Calculated properties

tetragonal SrCa3Mn2O8 (P4mm) by r2SCAN+U -> slope of Eg versus pressure 28.8 meV/GPa, theoretical ∂Eg/∂(ln V) -4.39 eV, theoretical aV (lowest direct gap) -4.39 eV, d ln μ/d ln V of the magnetic moment μ 0.40, modulus of hydrostatic compression 152 GPa
monoclinic GdGaGe2O7 (P2_1/c) by r2SCAN meta-GGA -> slope of Eg versus pressure 38.4 meV/GPa, theoretical ∂Eg/∂(ln V) -5.30 eV, theoretical aV (lowest direct gap) -4.82 eV, d ln μ/d ln V of the magnetic moment μ 0.01, modulus of hydrostatic compression 138 GPa
C14H32N6 (P-1) by r2SCAN+rVV10 -> slope of Eg versus pressure 62.9 meV/GPa, theoretical ∂Eg/∂(ln V) -0.85 eV, theoretical aV (lowest direct gap) -1.32 eV, modulus of hydrostatic compression 13.6 GPa
tetragonal Ag3RuO4 (P4_122) by r2SCAN meta-GGA -> slope of Eg versus pressure -22.2 meV/GPa, theoretical ∂Eg/∂(ln V) 2.19 eV, theoretical aV (lowest direct gap) 2.75 eV, d ln μ/d ln V of the magnetic moment μ 0.18, modulus of hydrostatic compression 98.9 GPa
Sr2Ga2SiO7 (P21) by r2SCAN meta-GGA -> slope of Eg versus pressure 37.0 meV/GPa, theoretical ∂Eg/∂(ln V) -3.63 eV, theoretical aV (lowest direct gap) -3.29 eV, modulus of hydrostatic compression 98.2 GPa
monoclinic TlBSe3 (Cc) by r2SCAN meta-GGA -> slope of Eg versus pressure -90.1 meV/GPa, theoretical ∂Eg/∂(ln V) 1.74 eV, theoretical aV (lowest direct gap) 0.83 eV, modulus of hydrostatic compression 19.3 GPa
MgMn3TiO8 (Cm) by r2SCAN+U -> slope of Eg versus pressure -8.6 meV/GPa, theoretical ∂Eg/∂(ln V) 1.12 eV, theoretical aV (lowest direct gap) 0.62 eV, d ln μ/d ln V of the magnetic moment μ 0.28, modulus of hydrostatic compression 131 GPa
Ba2BN2Cl (I4132) by r2SCAN meta-GGA -> slope of Eg versus pressure 48.1 meV/GPa, theoretical ∂Eg/∂(ln V) -2.42 eV, theoretical aV (lowest direct gap) -2.51 eV, modulus of hydrostatic compression 50.3 GPa
triclinic SrRh2(P2O7)2 (P-1) by r2SCAN meta-GGA -> slope of Eg versus pressure 41.5 meV/GPa, theoretical ∂Eg/∂(ln V) -3.46 eV, theoretical aV (lowest direct gap) -2.85 eV, modulus of hydrostatic compression 83.4 GPa
triclinic C26H32Cl2N4NiO2 (P-1) by r2SCAN+rVV10 -> slope of Eg versus pressure 9.2 meV/GPa, theoretical ∂Eg/∂(ln V) -0.13 eV, theoretical aV (lowest direct gap) 0.38 eV, modulus of hydrostatic compression 14.4 GPa
CsTmS2 (R-3m) by r2SCAN+rVV10 (remark: 4f levels left out) -> slope of Eg versus pressure -43.0 meV/GPa, theoretical ∂Eg/∂(ln V) 2.15 eV, theoretical aV (lowest direct gap) 1.51 eV, modulus of hydrostatic compression 50.0 GPa
triclinic NiPdF5 (P-1) by r2SCAN+U -> slope of Eg versus pressure -44.9 meV/GPa, theoretical ∂Eg/∂(ln V) 1.41 eV, theoretical aV (lowest direct gap) 1.26 eV, d ln μ/d ln V of the magnetic moment μ 0.14, modulus of hydrostatic compression 31.4 GPa
rhombohedral Na3Li3V2F12 (R-3c) by r2SCAN+U -> slope of Eg versus pressure -8.9 meV/GPa, theoretical ∂Eg/∂(ln V) 0.43 eV, theoretical aV (lowest direct gap) 0.43 eV, d ln μ/d ln V of the magnetic moment μ 0.01, modulus of hydrostatic compression 48.0 GPa
SrCaRu2O8 (P-3m1) by r2SCAN meta-GGA -> slope of Eg versus pressure -11.2 meV/GPa, theoretical ∂Eg/∂(ln V) 0.62 eV, theoretical aV (lowest direct gap) 0.77 eV, d ln μ/d ln V of the magnetic moment μ 0.06, modulus of hydrostatic compression 55.1 GPa
monoclinic MnN2F4 (C2/m) by r2SCAN+U+rVV10 -> slope of Eg versus pressure 18.1 meV/GPa, theoretical ∂Eg/∂(ln V) -0.21 eV, theoretical aV (lowest direct gap) -0.04 eV, d ln μ/d ln V of the magnetic moment μ 0.03, modulus of hydrostatic compression 11.6 GPa
monoclinic PbTiO3 (P2_1/m) by r2SCAN+rVV10 -> slope of Eg versus pressure -38.6 meV/GPa, theoretical ∂Eg/∂(ln V) 1.51 eV, theoretical aV (lowest direct gap) 1.33 eV, modulus of hydrostatic compression 39.2 GPa; vs lab value: PbTiO3 (tetragonal perovskite, P4mm): bulk modulus 82.4 GPa (Birch-Murnaghan fit, K0' assumed 4.0, X-ray diffraction compression)
chalcopyrite CuGaS2 (I-42d) by r2SCAN meta-GGA -> slope of Eg versus pressure 63.3 meV/GPa, theoretical ∂Eg/∂(ln V) -5.44 eV, theoretical aV (lowest direct gap) -5.44 eV, modulus of hydrostatic compression 85.9 GPa; vs lab value: pressure slope of the gap 34 meV/GPa (300 K, A transition), bulk modulus 96 GPa (chalcopyrite)